DFT results

With r²SCAN, we obtain for La₂Rh₄ZnSi₃ in P4̄m2 a 400–700 nm absorption cross section per volume of a sphere in water in the small-particle limit of 18 μm²/μm³ and a 700–1350 nm absorption cross section per volume of a sphere in water in the small-particle limit of 5.7 μm²/μm³.

With PBEsol, we obtain for NaLiCdTiO₄ in I4̄ ((001) plane strained biaxially by -1.5%) a lowest zone-centre optic mode frequency (negative when imaginary) of 133.0 cm⁻¹, a ⟨ε_∞⟩ of 3.632, a direction-averaged n(0) of 1.906 and a birefringence (n_e − n_o) of 0.084.

Calculations on Ba₃PdIn₃ in C2/m with r²SCAN yield a mean Bader charge on barium atoms of 1.14 e, a mean Bader charge on palladium atoms of -1.09 e and a mean Bader charge on indium atoms of -0.78 e.

Calculations on Ca₅V₃O₁₃ in P6₃/m with HSE06 yield a calculated min. direct gap of 3.45 eV.

With r²SCAN+rVV10, we obtain for La₂GaSe in Cmcm a bulk modulus of 64 GPa.

With GFN1-xTB (tight binding), we obtain for C₇Ge₄Si in P3m1 a lowest zone-centre optic mode frequency (negative when imaginary) of 47.04 cm⁻¹.

With HSE06+SOC, we obtain for electrons in SrTeO3 in P21/c a S (600 K, doping 1e+18 cm⁻³) of -642 μV/K, a S (600 K, doping 1e+19 cm⁻³) of -444 μV/K, a S (600 K, doping 1e+20 cm⁻³) of -249 μV/K and a S (600 K, doping 1e+21 cm⁻³) of -83 μV/K.

Calculations on the (110) surface of PdSn3 in Cmce (ending in half a plane of Sn over Pd) with r²SCAN yield a vacuum work function of 4.20 eV.